DFT results

Al3Ru2Mg [P4/mmm] by r²SCAN => E_above_hull 70 meV atom⁻¹, crystal binding energy relative to isolated atoms 4.75 eV atom⁻¹, density of states at the Fermi level 0.21 per eV per atom, Sommerfeld constant without mass enhancement 2.94 mJ/(mol K²), density 5.78 g cm⁻³
Mg2RhAl3 [R-3m], at 10 GPa by PBEsol+DMFT => coefficient of the T-linear term in the electronic heat capacity 4.068 mJ/(mol K²)
WNbTa6 [Cmmm] by r²SCAN => E_above_hull 20 meV atom⁻¹, crystal binding energy relative to isolated atoms 7.78 eV atom⁻¹, density of states at the Fermi level 1.15 per eV per atom, Sommerfeld constant without mass enhancement 21.76 mJ/(mol K²), density 15.96 g cm⁻³, formation energy per atom including spin-orbit coupling -0.016 eV atom⁻¹
TlCsSb [P-1] by r2SCAN+rVV10 => E_above_hull 34 meV atom⁻¹, crystal binding energy relative to isolated atoms 2.36 eV atom⁻¹, density of states at the Fermi level 0.02 per eV per atom, Sommerfeld constant without mass enhancement 0.18 mJ/(mol K²), density 6.18 g cm⁻³, formation energy per atom including spin-orbit coupling -0.386 eV atom⁻¹
brannerite-type Ti2ThO6, element: Th by r2SCAN, harmonic, at constant volume => harmonic heat capacity at 298 K by r2SCAN 171.0 J/(mol K)
V2Sn [I4/mmm] by PBEsol+DMFT => coefficient of the T-linear term in the electronic heat capacity 6.957 mJ/(mol K²)
CuNb2CS2 [P3m1], ε_biax = -1.5% in the (11-20) plane, all other strains zero by PBEsol+DMFT => coefficient of the T-linear term in the electronic heat capacity 4.302 mJ/(mol K²)
NbAl12 [Im-3] by r²SCAN => E_above_hull 84 meV atom⁻¹, crystal binding energy relative to isolated atoms 3.87 eV atom⁻¹, density of states at the Fermi level 0.54 per eV per atom, Sommerfeld constant without mass enhancement 16.4 mJ/(mol K²), density 3.12 g cm⁻³
PbNiPtCd [F-43m] by PBEsol+DMFT => coefficient of the T-linear term in the electronic heat capacity 5.964 mJ/(mol K²)
PdLi2O2 [Immm] by r²SCAN => heat capacity Cv at 50 K 9.5 J/(mol K), heat capacity Cv at 100 K 30.0 J/(mol K), heat capacity Cv at 200 K 71.0 J/(mol K), heat capacity Cv at 298 K 93.5 J/(mol K), heat capacity Cv at 600 K 115.5 J/(mol K), heat capacity Cv at 1000 K 121.0 J/(mol K)
a-As35Sb31Se21Te13 by r2SCAN+rVV10 (remark: a learned potential made the glass) => vibrational entropy at 300 K 5.32 k_B per atom, ZPE 22.5 meV atom⁻¹
TaV2Ge6 [C222] by PBEsol+DMFT => coefficient of the T-linear term in the electronic heat capacity 18.414 mJ/(mol K²)